Simulation summary

HfPd5 [#65] by r2SCAN => interband ε_2 averaged over 800–2500 nm 32
Y6Al2ON [#225] by r2SCAN => interband ε_2 averaged over 800–2500 nm 8.2
Y8AgGe3Te4 [#166] by r2SCAN+rVV10 => interband ε_2 averaged over 800–2500 nm 14
BaYAu2Sb2 [#164] by r2SCAN+rVV10 => interband ε_2 averaged over 800–2500 nm 8.6
Sn2AsS [#166] by r2SCAN => interband ε_2 averaged over 800–2500 nm 3.7
LaRhPdAu [#47] by r2SCAN => interband ε_2 averaged over 800–2500 nm 7.7
LaPdCu [#12] by r2SCAN => interband ε_2 averaged over 800–2500 nm 35
ScRhAu2 [#139] by r2SCAN => interband ε_2 averaged over 800–2500 nm 27
Hf3Zr4Co2 [C2/m] by r2SCAN => interband ε_2 averaged over 800–2500 nm 44
La3P2 [#164] by r2SCAN+rVV10 => interband ε_2 averaged over 800–2500 nm 21
Hf2TiPd [#123] by r2SCAN => interband ε_2 averaged over 800–2500 nm 42
Li2ZnGa [#216] by r2SCAN => interband ε_2 averaged over 800–2500 nm 12